| Formula | Space group | Functional | Result |
|---|---|---|---|
| La4GeTeSe2 | P2/m | r²SCAN+rVV10 | interband part of Im ε(ω) at a photon energy of 3 eV 5.3; interband part of Im ε(ω) at a photon energy of 5 eV 8.8 |
| GaRuMg | Pmmm | SG4 | volume per atom 17.9 A^3/atom |
| Al0.0625Ga0.9375Sb/InAs on GaSb(001) | - | HSE06 + SOC | conduction band offset E_c(InAs) − E_c(Al0.0625Ga0.9375Sb) -0.915 eV; valence band offset E_v(Al0.0625Ga0.9375Sb) − E_v(InAs) 0.538 eV; calculated band gap of Al0.0625Ga0.9375Sb 0.640 eV; calculated band gap of InAs 0.263 eV |
| W2Ti3O12 | Pbcn | r²SCAN | electron density-of-states effective mass 2.4 m0; conduction band effective density of states N_c at room temperature 9.1e+19 per cm³; E_CB2 − E_CB1 0.00 eV; hole effective mass 4.1 m0; m*_DOS,h 5.1 m0; valence band effective density of states N_v at room temperature 2.9e+20 per cm³ |